Calculated properties

compound & space group & functional & DOS(EF) [per eV per atom] \\
\hline
rhombohedral In2Au9La & #166 & DFT-r2SCAN & 0.42 \\
cubic AlRu2Sb & #225 & DFT-r2SCAN & 0.095 \\
tetragonal SnTl3Li4 & #139 & DFT-r2SCAN & 0.26 \\
triclinic AlNi3Ge & #2 & DFT-r2SCAN & 0.32 \\
V6ZnGa2 & P-1 & DFT-r2SCAN & 0.53 \\
monoclinic Ag2RuLa8 & #12 & DFT-r2SCAN & 1.07 \\
Y3NiAg & C2/m & DFT-r2SCAN & 0.87 \\
BaIn4Sn2 & P42/mnm & DFT-r2SCAN & 0.36 \\